1. Nb6MnAl (Pm-3): PET-OMat-S (machine-learned potential) unit-cell volume 136.6 Å³, number of formula units Z 1, volume per atom 17.08 Å³
2. CrFeB (Ima2): GGA-PBE unit-cell volume 106.8 Å³, number of atoms in the cell 12
3. Cs$_{2}$HgSe$_{4}$Sn (I-4, #82): r²SCAN unit-cell volume 586.2 Å³, number of atoms in the cell 16
4. Ru2CrSi (Fm-3m): r²SCAN unit-cell volume 203.2 Å³, number of formula units Z 4
5. AlAu$_{3}$Ga$_{4}$Sr$_{2}$ (P-4m2, #115): r²SCAN unit-cell volume 211.5 Å³, number of atoms in the cell 10
6. Ba2HgSb2 (Cmc21): PET-OMat-S (machine-learned potential) unit-cell volume (20 atoms) 781.1 Å³
7. Mo2VSi6 (C222): r²SCAN unit-cell volume (18 atoms) 234.9 Å³, volume per atom 13.05 Å³
8. fcc iridium (Fm-3m, #225): CHGNet 0.3.0 (machine-learned potential) unit-cell volume (4 atoms) 58.25 Å³, volume per atom 14.56 Å³
9. TaPd (P4/nmm): PET-MAD-S 1.6 (machine-learned potential) unit-cell volume (Z = 2) 65.48 Å³, volume per atom 16.37 Å³
10. ordered Mg$_{0.25}$Zn$_{0.75}$Se$_{0.25}$S$_{0.25}$Te$_{0.5}$ (Cm, #8): HSE unit-cell volume (16 atoms) 415.1 Å³, volume per atom 25.94 Å³
11. BaSrCoVO6 (F-43m): r²SCAN unit-cell volume 458.1 Å³, number of atoms in the cell 40
12. As$_{8}$Ga$_{7}$In (F-43m, #216): HSE unit-cell volume 1512 Å³, number of formula units Z 4